Simulation summary

We ran GGA-PBEsol on rhombohedral ordered Ga₀.₂₅Al₀.₇₅As (#160) and found that its lowest optical phonon at the zone centre (negative if imaginary) is 54.02 cm⁻¹, its mean linear thermal expansion coefficient at 300 K is 4.635 10⁻⁶/K, its mean Grüneisen parameter at 300 K is 0.612, its heat capacity at constant pressure at 300 K is 44.86 J/(mol K) and its entropy at 298.15 K is 57.58 J/(mol K).